Calculated properties

formula & space group & system & theory & remark & result & expt. \\
\hline
D023 hafnium trialuminide & - & - & r2SCAN+SOC & The undoped crystal's own electrons and holes change the coefficient by 10 μV/K or more up to 10²¹ per cm³ at 300 K, up to 10²¹ at 600 K and up to 10²¹ at 900 K, and the second set's often at heavier doping and lower temperature too. Those values, of which some even have their sign reversed, hang on the overlap, and on giving electrons and holes the same relaxation time & undoped Seebeck coefficient (300 K) 1 μV/K & - \\
R$\bar{3}$m KDyS$_{2}$ (10$\bar{1}$4) with a P4$_{1}$2$_{1}$2 SiO$_{2}$ (100) overlayer & - & - & r2SCAN+rVV10 & - & shortest distance across 2.11 Å & - \\
tetragonal Fe1 In1 Rh2 & No. 123 & - & r2SCAN & - & plasma frequency 2.88 eV; rms Fermi velocity 3.71 ×10⁵ m/s; resistivity times mean free path 24.0 ×10⁻¹⁶ Ω m²; lowest plasma frequency 2.71 eV; highest plasma frequency 3.21 eV; resistivity times mean free path along best axis 20.2 ×10⁻¹⁶ Ω m² & - \\
I4$_{1}$/a SrZnF$_{4}$ (001) with a Pm$\bar{3}$m Sr$_{3}$BiN (100) overlayer & - & - & r2SCAN+rVV10 & - & work of separation 1.21 J/m²; shortest distance across 1.86 Å; interface dipole -0.674 eV & - \\
Rb2KIrBr6 & Fm-3m & - & PET-OMAD-S (machine-learned potential) & - & volume 33.4 Å³/atom & - \\
Ta2AlC MAX phase & P63/mmc & - & r2SCAN & - & resistivity at 300 K (a) 9.7 μΩ cm; resistivity at 300 K (c) 53 μΩ cm & resistivity 23 μΩ cm (273 K), resistivity 25.6 μΩ cm (ceramic) \\
monoclinic C$_{14}$H$_{11}$O$_{4}$Rb & No. 15 & - & HSE06 & - & theoretical least direct gap 4.61 eV; theoretical band gap with spin-orbit coupling 4.61 eV & - \\
hexagonal In1 O3 V1 & No. 194 & fixed VGaO$_{3}$ cell & HSE06 & - & net magnetic moment 0.40 μB/atom & - \\
Rb2TeBr6 & I4/m & - & r2SCAN & - & lowest optical phonon at the zone centre (negative if imaginary) 18.50 cm⁻¹ & - \\
monoclinic Cu3 Fe2 Pt4 & No. 12 & - & r2SCAN & - & mean Bader charge (Fe) 0.89 e; mean Bader charge (Pt) -0.63 e; mean Bader charge (Cu) 0.25 e & - \\
Fr2IF & P4/nmm & - & r2SCAN shifted to the HSE06 gap+SOC & - & refractive index at long wavelengths 1.71; electronic permittivity 2.94; refractive index at 589 nm 1.75; birefringence at long wavelengths 0.012; birefringence at 589 nm 0.014; Abbe number 29 & - \\
tetragonal Au4 Mg2 Ni1 & No. 139 & - & HSE06 & - & theoretical band gap 0.00 eV & - \\
trigonal Al2 C2 Ca1 & No. 164 & - & an optimally tuned hybrid (PBE-based) & - & theoretical excess of the least direct gap over the band gap, by the optimally tuned hybrid 1.14 eV; tuned share of exact exchange at short range 18.5 %; spread of the Wannier function that it's tuned on 2.39 Å² & - \\
cubic Cu1 In1 Pt1 Sc1 & No. 216 & - & PET-OMat-S (machine-learned potential) & - & volume 17.3 Å³/atom & - \\
monoclinic In2 S1 Se2 & No. 12 & - & HSE06 & - & theoretical least direct gap 2.14 eV; theoretical band gap with spin-orbit coupling 1.98 eV & - \\
Pmc2$_{1}$ AlGaN$_{2}$ (100) [wurtzite (11-20)] with a R$\bar{3}$m CdCN$_{2}$ (01$\bar{1}$2) overlayer & - & - & r2SCAN+rVV10 & - & work of separation 1.36 J/m²; shortest distance across 1.89 Å; interface dipole -0.695 eV & - \\
hexagonal ordered Hf$_{0.5}$Ti$_{0.5}$Al$_{3}$ & No. 187 & - & LDA (VWN) & - & density of states within about 0.2 eV of the Fermi level 0.587 states/eV per atom & - \\
trigonal C1 Hf2 N4 & No. 164 & - & r2SCAN & - & formation energy -1.29 eV/atom & - \\
monoclinic Fe1 Ni1 O6 Si2 & No. 15 & - & r2SCAN+U & - & electron mass (along b) 5.3 m_e; electron mass (at 24° from c) 22 m_e; electron mass (at 8° from [101]) 42 m_e & - \\
rhombohedral La1 S2 Sc1 & No. 160 & - & r2SCAN & - & quadrupole coupling size (Sc) 2.80 MHz; highest NQR line (Sc) 0.601 MHz & - \\
cubic Mg1 Pd1 Rh1 Ti1 & No. 216 & - & r2SCAN & - & wavelength (dip in reflectance) 410 nm; reflectance (dip in reflectance) 44 % & - \\
triclinic trizinc diborate & No. 2 & - & r2SCAN & - & mean Bader charge (Zn) 1.37 e; mean Bader charge (B) 2.42 e; mean Bader charge (O) -1.49 e & - \\
orthorhombic Sb4 Sc5 Te1 & No. 71 & - & r2SCAN+rVV10 & - & plasma frequency 3.03 eV; rms Fermi velocity 5.94 ×10⁵ m/s; resistivity times mean free path 32.9 ×10⁻¹⁶ Ω m²; lowest plasma frequency 2.79 eV; highest plasma frequency 3.27 eV; resistivity times mean free path along best axis 28.7 ×10⁻¹⁶ Ω m² & - \\
rock-salt lanthanum monoantimonide & No. 225 & - & vdW-DF2 & - & lattice constant a 6.726 Å & a = 6.499 Å (NaCl type, single crystal, 298 K) \\
TaSb & P4/nmm & - & r2SCAN+rVV10 & - & interband ε2 (3 eV) 19; interband ε2 (5 eV) 16 & - \\
cubic Be1 Co2 S4 & No. 227 & - & r2SCAN & - & net magnetic moment 0.00 μB/atom & - \\
tetragonal Pd2 Zr1 & No. 139 & - & N12 & - & lowest optical phonon at the zone centre (negative if imaginary) 134.1 cm⁻¹ & - \\
arsenopyrite-type RuSbTe & - & - & r2SCAN & - & formation energy -0.36 eV/atom & - \\
hexagonal Mg1 Sc1 Zn2 & No. 194 & - & r2SCAN & metallic, and in good metals electrons carry most of the heat & bulk over shear modulus 1.45; longitudinal sound speed 5.47 km/s; transverse sound speed 3.28 km/s; mean sound speed 3.63 km/s; Debye temperature 412 K; minimum lattice thermal conductivity 0.97 W/(m K) & - \\
trigonal K3 Mo1 O8 V2 & No. 164 & - & r2SCAN+U & - & quadrupole coupling size (Mo) 0.679 MHz; highest NQR line (Mo) 0.200 MHz & - \\
P3$_{1}$21 GaPO$_{4}$ (10$\bar{1}$2) with a Fm$\bar{3}$m Al (111) overlayer, fit 2 & - & - & r2SCAN+rVV10 & - & shortest distance across 1.81 Å; interface dipole -2.63 eV & - \\
Fm$\bar{3}$m ScN (100) with a F$\bar{4}$3m AlP (110) overlayer & - & - & r2SCAN+rVV10 & - & work of separation 0.77 J/m²; shortest distance across 1.97 Å; interface dipole 1.99 eV & - \\